Calculated properties

Q: What does r2SCAN+rVV10 give for glassy Si$_{35}$Mg$_{7.2}$O$_{19.1}$N$_{38.7}$ (remark: a learned potential made the glass; this method failed its lab check; its conductivities tend to be low)?
A: The Allen-Feldman thermal conductivity (100 K) is 0.475 W/(m K), the Allen-Feldman thermal conductivity (150 K) is 0.749 W/(m K), the Allen-Feldman thermal conductivity (200 K) is 0.956 W/(m K), the Allen-Feldman thermal conductivity (250 K) is 1.11 W/(m K), the Allen-Feldman thermal conductivity (400 K) is 1.38 W/(m K) and the Allen-Feldman thermal conductivity (500 K) is 1.48 W/(m K).

Q: What does r2SCAN+rVV10 give for glassy Hf$_{17}$Ta$_{8}$Si$_{7}$O$_{68}$ (remark: a learned potential made the glass; this method failed its lab check; its conductivities tend to be low)?
A: The Allen-Feldman thermal conductivity (600 K) is 0.783 W/(m K).